Mn5Ir [Cmmm] | PBEsol+DMFT | maximum PM-phase persistent d-shell moment 3.497 Bohr magnetons | highest instantaneous on-site magnetic moment of the d electrons 3.676 Bohr magnetons
ordered Mg0.5Cd0.5Te0.5Se0.5 [P4mm, no. 99], periodic 4/4 multilayer | GGA-PBEsol | formation enthalpy -0.67 eV atom⁻¹